Simulation summary

- Cs2Se5 (C2/m): PBEsol volume of the unit cell (14 atoms) 456.6 Å³, volume per atom 32.61 Å³
- La<sub>2</sub>Cu<sub>2</sub>Ga intermetallic (#71): r2SCAN volume of the unit cell (10 atoms) 219.6 Å³
- PmAg5Zn (P42/mmc): PBEsol volume of the unit cell (14 atoms) 258.7 Å³, volume per atom 18.48 Å³
- Sn<sub>2</sub>Si<sub>4</sub>C<sub>3</sub>Ge<sub>3</sub> (#156): LDA volume of the unit cell (Z = 1) 200.7 Å³
- TaAuNi2 (I4/mmm): HSE06 volume of the unit cell (Z = 2) 109.4 Å³, volume per atom 13.68 Å³
- Th<sub>5</sub>O<sub>8</sub>Se<sub>2</sub> (#139): r2SCAN volume of the unit cell 493.8 Å³, number of formula units Z 2
- Ca<sub>2</sub>TiBiSe<sub>6</sub> (calcium titanium bismuth selenide) (#148): r2SCAN volume of the unit cell (hexagonal axes, Z = 3) 818.2 Å³, volume per atom 27.27 Å³
- NaAg3SiSe4 (P-43m): SCAN volume of the unit cell (9 atoms) 264.5 Å³
- Mn (#166): LDA volume of the unit cell (hexagonal axes, 9 atoms) 90.50 Å³
- AuBiOSe (#67): r2SCAN volume of the unit cell (Z = 4) 314.1 Å³
- TiTaPdAl<sub>3</sub> intermetallic (#38): vdW-DF3-opt1 volume of the unit cell (Z = 2) 186.0 Å³
- SrOsO<sub>3</sub> (strontium osmium oxide) (#62): r2SCAN volume of the unit cell 246.8 Å³, number of formula units Z 4
- Ru<sub>2</sub>PtCuAl<sub>2</sub> intermetallic (#123): PBEsol volume of the unit cell 79.48 Å³, number of formula units Z 1
- InAl<sub>5</sub>N<sub>6</sub> (indium aluminum nitride) (#8): PBE+D3(BJ) volume of the unit cell (24 atoms) 269.8 Å³
- Hf<sub>4</sub>S<sub>5</sub>Se<sub>3</sub> (#8): MACE-MPA-0 (machine-learned potential) volume of the unit cell (24 atoms) 588.9 Å³, volume per atom 24.54 Å³
- indium gallium aluminum nitride InGaAl2N4 (P-42m): OFR2 volume of the unit cell (8 atoms) 94.81 Å³